At the DFT-r2SCAN level, CaMg₉Si₁₀As₂₀ in C2, No. 5 shows a unit cell volume (80 atoms) of 1894 Å³.